At the DFT (PBEsol) level, orthorhombic HILa2Se2 (Pmm2) shows a cell volume of 158.4 Å³ and a number of atoms in the cell of 6.

At the r2SCAN meta-GGA level, LiZrRhPb (F-43m) shows a cell volume (16 atoms) of 277.7 Å³.

According to OFR2, rhombohedral LaGaO3 (R-3c) has a cell volume (hexagonal axes, Z = 6) of 350.9 Å³.

At the DFT (PBEsol) level, tetragonal AlCoFeNi (I4/mmm) shows a cell volume (16 atoms) of 179.9 Å³.

According to SevenNet-l3i5 (machine-learned potential), orthorhombic CaO6Sn2Sr (Imm2) has a cell volume of 268.1 Å³ and a number of formula units Z of 2.

According to PET-OMat-S+D3(BJ) (machine-learned potential), monoclinic PS3Zn (C2/m) has a cell volume of 389.2 Å³, a number of formula units Z of 4 and a volume per atom of 19.46 Å³.

According to r2SCAN+rVV10, cubic GdH6K2Li (Fm-3m) has a cell volume of 624.8 Å³, a number of formula units Z of 4 and a volume per atom of 15.62 Å³.

At the r2SCAN+rVV10 level, Au8WTcSb6F48 (P-1) shows a cell volume of 945.3 Å³ and a number of formula units Z of 1.

According to DFT-LDA, Heusler Au2InY (Fm-3m) has a cell volume of 316.5 Å³, a number of atoms in the cell of 16 and a volume per atom of 19.78 Å³.

According to DFT (PBEsol), tetragonal CuMg7O8 (P4/mmm) has a cell volume of 149.2 Å³, a number of atoms in the cell of 16 and a volume per atom of 9.323 Å³.

At the r2SCAN meta-GGA level, monoclinic Ir3SnTe5 (P2/m) shows a cell volume (Z = 2) of 427.5 Å³.

At the PBE+U level, orthorhombic Ba2GdInTe5 (Cmc21) shows a cell volume (Z = 4) of 1352 Å³.

According to r2SCAN meta-GGA, Tc2P (Pnma) has a cell volume (12 atoms) of 160.2 Å³ and a volume per atom of 13.35 Å³.

At the GFN1-xTB (tight binding) level, TaSnSi6C4Ge4 (Amm2) shows a cell volume (Z = 2) of 511.2 Å³.

At the r2SCAN meta-GGA level, cubic titanium orthosilicate (F-43m) shows a cell volume (24 atoms) of 493.1 Å³.

According to DFT (PBEsol), KMnBr6 (R-3) has a cell volume (hexagonal axes) of 741.1 Å³ and a number of formula units Z of 3.